First-principles data

At the r²SCAN+U+rVV10 level, the (331) surface of Ni2O7Y2 (Fd-3m) (ISPIN = 1) (remark: may be polar) shows a surface energy per unit area of 1.77 J/m2.
According to r²SCAN with HSE06 band edges, a substitutional F impurity at the O site (F_O) in BiCa2O6V (Cmc21) (8b (0.15 0.5 0.75), allowed μi giving the lowest defect E_form) (remark: further charges may be stable) has an energy of formation for net charge +1 with the electron chemical potential at the VBM of -1.56 eV and an energy of formation for net charge 0 with the electron chemical potential at the VBM of 1.41 eV.
At the DFT (r2SCAN) level, La2Pt3ZnP4 (P-4m2) shows an absorptive part ε2 of the interband dielectric function averaged from 800 to 2500 nm of 33.
At the DFT-PBEsol level, HfInS (P4/nmm) shows a density of states N(E) averaged over approximately EF ± 0.2 eV of 0.377 states/eV per atom, a direction-averaged Drude plasma frequency of 4.676 eV, a bare in-plane plasma frequency ωp,ab of 5.477 eV, a bare c-axis plasma frequency ωp,c of 2.369 eV, a ρ × λ (directional average) of 16.18 10⁻¹⁶ Ω m² and a product of resistivity and electron mean free path in the ab plane of 12.64 10⁻¹⁶ Ω m².
According to r²SCAN+SOC, negative charge carriers (e⁻) in AsIn3S3 (Cm) (remark: The undoped crystal's own electrons and holes change the coefficient by 10 μV/K or more up to 10¹⁸ per cm³ at 900 K, and the second set's often at heavier doping and lower temperature too. Those values hang on the gap, and on giving electrons and holes the same relaxation time. r2SCAN usually makes a gap too narrow. HSE06 gives these bands a gap of 1.25 eV) has a peak τ-scaled power factor σS²/τ at 300 K of 1.5 ×10¹⁰ W/(m K² s), a peak τ-scaled power factor σS²/τ at 600 K of 4.2 ×10¹⁰ W/(m K² s) and a peak τ-scaled power factor σS²/τ at 900 K of 7.5 ×10¹⁰ W/(m K² s).
At the PET-OMat-S (machine-learned potential) level, GaIn2P3 (C2/m) shows a formation enthalpy of -0.01 eV atom⁻¹.
According to DFT (r2SCAN), Li3PrSe3 (R-3) has a mean Bader charge on lithium atoms of 0.88 e, a mean Bader charge on praseodymium atoms of 1.90 e and a mean Bader charge on selenium atoms of -1.52 e.
According to DFT (r2SCAN), Fe2TbZn20 (Fd-3m) has a net magnetic moment excluding 4f moments of 2.35 μB per formula unit, a magnetisation excluding the 4f contribution of 0.081 T and a Fermi-level spin polarization in percent (4f moments excluded) of -12.